formula, functional, remark, result
B1 MgO(100)/tetragonal ZnGeP2(110) heterostructure, r²SCAN+rVV10 with HSE06 band edges, -, valence-band edge of MgO above that of ZnGeP2 -1.10 eV; conduction-band edge of MgO above that of ZnGeP2 3.73 eV
"tetragonal InGaP2(001) [zincblende (100)]/tetragonal ZnSiAs2(100) heterostructure, coincidence cell 4", HSE, not checked against measurements, valence-band edge of InGaP2 above that of ZnSiAs2 -0.25 eV; conduction-band edge of InGaP2 above that of ZnSiAs2 -0.14 eV
tetragonal ZnSnAs2(110)/tetragonal AgAlSe2(101) heterostructure, r²SCAN+rVV10 with HSE06 band edges, -, valence-band edge of ZnSnAs2 above that of AgAlSe2 1.22 eV; conduction-band edge of ZnSnAs2 above that of AgAlSe2 -0.44 eV
monoclinic La2Si2O7(001)/rhombohedral RbDyO2(10-11) heterostructure, r²SCAN+rVV10 with HSE06 band edges, 4f levels left out, valence-band edge of La2Si2O7 above that of RbDyO2 -1.73 eV; conduction-band edge of La2Si2O7 above that of RbDyO2 0.19 eV